{"compound": "HfTaNb", "space_group": "#129", "method": "r2SCAN", "conventional cell volume (Z = 2) [Å³]": 116.5}
{"compound": "Si2CGe", "space_group": "#160", "method": "PBE", "volume of the unit cell (hexagonal axes) [Å³]": 184.4, "number of atoms in the cell": 12, "volume per atom [Å³]": 15.37}
{"compound": "KF2", "space_group": "#123", "method": "PBE", "volume of the conventional unit cell [Å³]": 119.5, "number of atoms in the cell": 6}
{"compound": "Ru2NiCu", "space_group": "#166", "method": "HSE06", "unit cell volume (hexagonal axes) [Å³]": 148.7, "number of formula units Z": 3}
{"compound": "CoPtNi5", "space_group": "#160", "method": "PBEsol", "unit cell volume (hexagonal axes) [Å³]": 237.8, "number of atoms in the cell": 21}
{"compound": "RbBrF", "space_group": "#139", "method": "r2SCAN", "volume of the unit cell [Å³]": 320.8, "number of atoms in the cell": 12}
{"compound": "Gd2BeB7", "space_group": "Pmc21", "method": "PBE", "unit-cell volume [Å³]": 218.8, "number of atoms in the cell": 20, "volume per atom [Å³]": 10.94}
{"compound": "WPSe5", "space_group": "#15", "method": "PET-MAD-S 1.6 (machine-learned potential)", "unit cell volume [Å³]": 691.5, "number of atoms in the cell": 28}
{"compound": "V3Mn4Ga", "space_group": "#229", "method": "BEEF-vdW", "cell volume V [Å³]": 195.7, "number of formula units Z": 2}
{"compound": "CsAgCdTe2", "space_group": "I-4m2", "method": "HSE06", "cell volume (10 atoms) [Å³]": 347.3}
{"compound": "Mg4P2O", "space_group": "#139", "method": "TPSS", "unit cell volume [Å³]": 220.5, "number of formula units Z": 2}
{"compound": "BiMoN3", "space_group": "Pmc21", "method": "r2SCAN", "unit cell volume [Å³]": 143.2, "number of formula units Z": 2}
{"compound": "Ba3GaTiN4", "space_group": "#14", "method": "r2SCAN", "unit cell volume [Å³]": 724.3, "number of atoms in the cell": 36}
{"compound": "TiMnInC", "space_group": "#186", "method": "r2SCAN", "cell volume V [Å³]": 115.1, "number of formula units Z": 2}
{"compound": "1T-HfS2", "space_group": "#164", "method": "r²SCAN+D3(BJ)", "unit cell volume (Z = 1) [Å³]": 66.54, "volume per atom [Å³]": 22.18}
{"compound": "LaSeF", "space_group": "#194", "method": "r2SCAN", "volume of the unit cell [Å³]": 127.3, "number of atoms in the cell": 6, "volume per atom [Å³]": 21.21}